- C20H24BrNO3 (space group P1): hybrid DFT (HSE06) calculated direct gap E_g^dir 3.92 eV, calculated band gap including spin-orbit coupling 3.78 eV
- BaHfAs2O8 (space group C2/m): G0W0+BSE E_b (lowest direct exciton) 1.496 eV, energy of the first bright exciton 5.823 eV, index of refraction at 589 nm (excitons included) 1.742
- HfNiSi (space group F-43m): DFT (r2SCAN) one-dimensional rms displacement of Hf atoms at 298 K 0.058 Å, one-dimensional rms displacement of Ni atoms at 298 K 0.063 Å, one-dimensional rms displacement of Si atoms at 298 K 0.065 Å
- Ba4Hf3O10 (space group I4/mmm): r2SCAN, harmonic highest phonon frequency calculated with r2SCAN 805 cm⁻¹, ω_min at cell-doubling q-points (r2SCAN, negative if imaginary) 26 cm⁻¹, upper edge divided by lower edge of the lowest-frequency gap in the r2SCAN phonon spectrum (set to 1 without a gap) 1.06, r2SCAN harmonic volumetric specific heat at 298 K 2.258 MJ/(m³·K)
- Fe2RhGa (space group F-43m): DFT (r2SCAN) unscreened Drude plasma energy 5.37 eV, lowest volume plasmon energy E_p 6.89 eV, localized surface plasmon resonance quality factor −ε_1/ε_2 at 633 nm 0.29, absorptance averaged over the solar spectrum in the opaque limit 41 %, luminous transmittance of a 10 nm thick film 23 %, mean imaginary part of the interband dielectric function from 800 to 2500 nm 21
- PuOs2 (space group Fd-3m): DFT (r2SCAN) ε_2^inter(0.5 eV) 101, ε_2^inter(0.75 eV) 84, ε_2^inter(1 eV) 60, ε_2^inter(1.25 eV) 50, ε_2^inter(1.5 eV) 48, ε_2^inter(2 eV) 34
- FeAl2(PO4)3 (space group P1): r2SCAN+U largest spin magnetic moment in an atom-centered sphere 3.86 Bohr magnetons
- TiSi (space group Cmcm): hybrid DFT (HSE06) DOS near E_F (about ±0.2 eV) 0.261 states/eV per atom, avg. Fermi velocity v_F 3.797 10⁵ m/s
- MoZr3Se6Te2 (space group P3m1), at 4.5 GPa: r2SCAN+rVV10 DOS near E_F (about ±0.4 eV) 0.312 states/eV per atom
- HfTaIn4 (space group P4/mmm): DFT (r2SCAN) (remark: without LO-TO splitting) top zone-centre optical mode 168 cm⁻¹
- SrZnSi2 (space group Pnma): DFT (r2SCAN) Sr 4d PDOS at E_F (states/eV/Sr atom) 0.12, Zn 3d PDOS at E_F (states/eV/Zn atom) 0.005, Si 3p PDOS at E_F (states/eV/Si atom) 0.12
- La2ScInO6 (space group P21/c): DFT (r2SCAN) first moment of the normalized lanthanum partial phonon density of states 128 cm⁻¹, first moment of the normalized scandium partial phonon density of states 297 cm⁻¹, first moment of the normalized indium partial phonon density of states 183 cm⁻¹, first moment of the normalized oxygen partial phonon density of states 373 cm⁻¹
- Pr(HSeO3)(SeO3) (space group Pca21): r2SCAN+rVV10 avg. Bader charge (Pr) 2.35 e, avg. Bader charge (H) 0.65 e, avg. Bader charge (Se) 2.07 e, avg. Bader charge (O) -1.19 e
- BaYAg10 (space group Pmmm): DFT (r2SCAN) Ba 5d PDOS at E_F (states/eV/Ba atom) 0.80, Y 4d PDOS at E_F (states/eV/Y atom) 1.48, Ag 4d PDOS at E_F (states/eV/Ag atom) 0.059
- Ir5Si3 (space group Pbam): DFT (r2SCAN) shear modulus 100 GPa, elastic modulus (E) 265 GPa
- (TiO2)0.857(La2O3)0.143 glass: r2SCAN+rVV10 (remark: a learned potential made the glass; this method failed its lab check; its conductivities tend to be low) Allen-Feldman thermal conductivity at 100 K 0.447 W/mK, Allen-Feldman thermal conductivity at 150 K 0.641 W/mK, Allen-Feldman thermal conductivity at 200 K 0.784 W/mK, Allen-Feldman thermal conductivity at 250 K 0.886 W/mK, Allen-Feldman thermal conductivity at 400 K 1.05 W/mK, Allen-Feldman thermal conductivity at 500 K 1.10 W/mK
- Ti4SiPN2 (space group P-6m2): DFT (r2SCAN) hyperbolic bandwidth 0.00 eV, mean imaginary part of the interband dielectric function from 800 to 2500 nm 37
- K2WBr6 (space group I4/m): r2SCAN+U+rVV10 vibrational free energy F_vib at T = 50 K 18 meV/atom, vibrational free energy F_vib at T = 100 K 10 meV/atom, vibrational free energy F_vib at T = 200 K -21 meV/atom, vibrational free energy F_vib at T = 298 K -64 meV/atom, vibrational free energy F_vib at T = 600 K -238 meV/atom, vibrational free energy F_vib at T = 1000 K -530 meV/atom
- SbS2 (space group C2/m), v(Sb), Wyckoff site 4i, x = 0.12, y = 0, z = 0.41: r2SCAN+rVV10 with HSE06 band edges (1+/1-) CTL above the VBM 0.61 eV, (1+/1-) CTL below the CBM 1.11 eV
- quartz (silica) (space group P3221), Na(i)–Mg(Si) complex: PBE0 (remark: the host may rearrange around Mg_Si–Na_i(+1)) (1+/0) CTL above the VBM 2.18 eV
- Mn5Sb (space group Cmmm), 121Sb nuclear gamma resonance (NGR) spectrum: DFT (r2SCAN) antimony isomer shift referenced to InSb 2.23 mm/s, nuclear quadrupole coupling constant of antimony -1.72 mm/s, electric field gradient V_zz at Sb 3.93 ×10²¹ V/m², electric field gradient asymmetry η at the antimony nucleus 0.34
- manganese mononitride (space group Pmmn): DFT (r2SCAN) distance between the nearest manganese and nitrogen atoms 1.85 Å
- BeCd3Zn2Te6 (space group P1), neutral v(Zn) (site 2 of 2), 24 atoms per supercell, pure elements as reference: DFT (PBEsol) E_f 2.17 eV
- Mo2P3 (space group P-6m2): vdW-DF mean atomic volume 16.5 Å3/atom